Pa2NiSi3 [Pmm2] by r2SCAN meta-GGA → electronic density of states N(E_F) with SO coupling 1.12 per eV per atom
TiTa2Nb2B6 [Cmmm] by r2SCAN meta-GGA → electronic density of states N(E_F) with SO coupling 0.20 per eV per atom, cohesive energy with SOC 7.24 eV atom⁻¹
RbPt4O8 [R-3m] by r2SCAN meta-GGA → electronic density of states N(E_F) with SO coupling 0.55 per eV per atom, cohesive energy with SOC 4.12 eV atom⁻¹
TaRhPt3 [C2/c] by r2SCAN meta-GGA → electronic density of states N(E_F) with SO coupling 0.91 per eV per atom, cohesive energy with SOC 6.22 eV atom⁻¹